## VW11Pb intermetallic in I4/mmm, tetragonal
r²SCAN results
volume: 17 Å³/atom

## RbZnAlAs2 in Cmme
r²SCAN+rVV10 results
Zn–As nearest-neighbor distance: 2.31 Å
Al–As nearest-neighbor distance: 2.51 Å
Rb–As nearest-neighbor distance: 3.57 Å

## trigonal Ge2Sb2Te5(0001)/hexagonal ZnS(0001)A [4H polytype] stack
r²SCAN+rVV10 with HSE06 band edges results
hole barrier from Ge2Sb2Te5 into ZnS: 2.07 eV
electron barrier from ZnS into Ge2Sb2Te5: -1.04 eV

## Mg2Ga2Al intermetallic in P4/mbm, tetragonal
r²SCAN results
CIE 1976 lightness: 88
a*: -8
b*: -5
chroma in the CIE L*a*b* colour space: 9

## HfZrTi2N4 (hafnium zirconium titanium nitride) in P4/mmm, tetragonal, Mo_{Ti}, 1 out of 8
MS2 results
remark: doubtful: it includes the strain energy of another functional's geometry
substitution energy E_sub: 2.9 eV

## NiCu3Al6 in P3m1
r²SCAN results
plasma frequency ωp: 5.49 eV
r.m.s. Fermi speed: 7.67 ×10⁵ m/s
product of resistivity and mean free path: 14.3 ×10⁻¹⁶ Ω m²
minimum plasma frequency: 4.49 eV
highest plasma frequency ωp in any direction: 5.92 eV
resistivity × MFP along the best axis: 12.9 ×10⁻¹⁶ Ω m²

## Bi6Ti3TeO18 in P1, holes
r²SCAN + spin-orbit coupling results
remark: The holes are so heavy that they may hop rather than move in bands, which the calculation assumes
thermopower S with 1e+18 carriers/cm³ at 300 K: 754 uV/K
thermopower S with 1e+19 carriers/cm³ at 300 K: 556 uV/K
thermopower S with 1e+20 carriers/cm³ at 300 K: 357 uV/K
thermopower S with 1e+21 carriers/cm³ at 300 K: 155 uV/K

## 1T-Se2V
SCAN results
unit cell dimension a: 3.405 Å
unit cell dimension c: 6.348 Å
observed: a = 3.353, c = 6.101 Å (CdI2 type)

## Sr3ScP3 (strontium scandium phosphide) in P2_1/c, monoclinic
r²SCAN+rVV10 results
hole eff. mass (b direction): 1.2 m_e
hole effective mass at 20° from [101]: 6.3 m_e
hole effective mass along [10−1]: 25 m_e

## BaMgHgCl6 in P312
r²SCAN+rVV10 results
energy separation between the two highest valence bands: 0.00 eV

## IrSb2 (iridium antimonide) in P2_1/c, monoclinic, Va_{Ir}, optimal growth conditions for forming the defect
r²SCAN with HSE06 band edges results
defect formation energy E^f for a mid-gap Fermi level: 2.65 eV

## Li3Mg2PaSe6 in C2/m
r²SCAN results
formation energy from the elements: -1.5 eV per atom

## Ti8In intermetallic in I4/mmm, tetragonal
r²SCAN results
ħω_p (intraband, unscreened): 2.15 eV
lowest unscreened intraband plasma energy over electric-field directions: 2.01 eV
lowest plasmon excitation energy: 16.86 eV
plasmonic quality factor −ε1/ε2 at 633 nm: 0.12
opaque-surface solar absorptance α_sol: 41 %
daylight transmission at 10 nm thickness: 22 %

## DyPt2Si in Pnma
r²SCAN results
mean net atomic charge of Dy from Bader analysis: 1.72 e
mean net atomic charge of Pt from Bader analysis: -1.20 e
mean net atomic charge of Si from Bader analysis: 0.67 e

## Ca2As3 (calcium arsenide) in P2/c, monoclinic
r²SCAN results
As–As nearest-neighbor distance: 2.47 Å
Ca–As nearest-neighbor distance: 2.92 Å

## TiIrZnGa intermetallic in F-43m, cubic
r²SCAN results
unit cell dimension a: 6.123 Å
crystallographic density Dx: 10.86 g cm⁻³
avg. NN distance rNN: 2.651 Å
minimum distance between any two atoms: 2.651 Å